r²SCAN+U and HSE06 run on Na2UO2(BO3) (space group Cmcm) finished: frequency ω of the strongest infrared-active mode = 1317 cm⁻¹, infrared intensity I_IR of the strongest IR-active phonon = 2172 km/mol, sum of IR intensities = 7372 km/mol, highest LO frequency of the IR-active modes = 1440 cm⁻¹
DFT-r2SCAN run on AgAuF6 (space group R-3) finished: frequency ω of the strongest infrared-active mode = 580 cm⁻¹, infrared intensity I_IR of the strongest IR-active phonon = 589 km/mol, sum of IR intensities = 1515 km/mol, highest LO frequency of the IR-active modes = 590 cm⁻¹
r²SCAN+rVV10 and r²SCAN run on CsMgI3 (space group P63/mmc) finished: frequency ω of the strongest infrared-active mode = 225 cm⁻¹, infrared intensity I_IR of the strongest IR-active phonon = 342 km/mol, sum of IR intensities = 704 km/mol, highest LO frequency of the IR-active modes = 252 cm⁻¹
r²SCAN and PBEsol+U run on GaMo4Te4Se4 (space group F-43m) finished: frequency ω of the strongest infrared-active mode = 240 cm⁻¹, infrared intensity I_IR of the strongest IR-active phonon = 96.8 km/mol, sum of IR intensities = 226 km/mol, highest LO frequency of the IR-active modes = 323 cm⁻¹
DFT-r2SCAN run on CuScOTe (space group P4/nmm) finished: frequency ω of the strongest infrared-active mode = 360 cm⁻¹, infrared intensity I_IR of the strongest IR-active phonon = 2124 km/mol, sum of IR intensities = 3956 km/mol, highest LO frequency of the IR-active modes = 566 cm⁻¹
r²SCAN+U and HSE06 run on SrCo3(CO3)4 (space group R3) finished: frequency ω of the strongest infrared-active mode = 1392 cm⁻¹, infrared intensity I_IR of the strongest IR-active phonon = 8661 km/mol, sum of IR intensities = 16236 km/mol, highest LO frequency of the IR-active modes = 1609 cm⁻¹
DFT-r2SCAN run on La4Zr3O12 (space group P1) finished: frequency ω of the strongest infrared-active mode = 318 cm⁻¹, infrared intensity I_IR of the strongest IR-active phonon = 1996 km/mol, sum of IR intensities = 20934 km/mol, highest LO frequency of the IR-active modes = 688 cm⁻¹
DFT-r2SCAN run on La4O4S3 (space group Amm2) finished: frequency ω of the strongest infrared-active mode = 289 cm⁻¹, infrared intensity I_IR of the strongest IR-active phonon = 2222 km/mol, sum of IR intensities = 8486 km/mol, highest LO frequency of the IR-active modes = 522 cm⁻¹
r²SCAN+U and HSE06 run on MgMnF4 (space group C2/c) finished: frequency ω of the strongest infrared-active mode = 395 cm⁻¹, infrared intensity I_IR of the strongest IR-active phonon = 330 km/mol, sum of IR intensities = 1577 km/mol, highest LO frequency of the IR-active modes = 581 cm⁻¹
r²SCAN+U and HSE06 run on kotoite-type Co3(BO3)2 finished: frequency ω of the strongest infrared-active mode = 1243 cm⁻¹, infrared intensity I_IR of the strongest IR-active phonon = 2867 km/mol, sum of IR intensities = 7974 km/mol, highest LO frequency of the IR-active modes = 1396 cm⁻¹
DFT-r2SCAN run on La4Si2O7Se3 (space group I41/amd) finished: frequency ω of the strongest infrared-active mode = 937 cm⁻¹, infrared intensity I_IR of the strongest IR-active phonon = 2767 km/mol, sum of IR intensities = 12328 km/mol, highest LO frequency of the IR-active modes = 999 cm⁻¹
DFT-r2SCAN run on MgZnS2 (space group Cm) finished: frequency ω of the strongest infrared-active mode = 345 cm⁻¹, infrared intensity I_IR of the strongest IR-active phonon = 216 km/mol, sum of IR intensities = 1322 km/mol, highest LO frequency of the IR-active modes = 418 cm⁻¹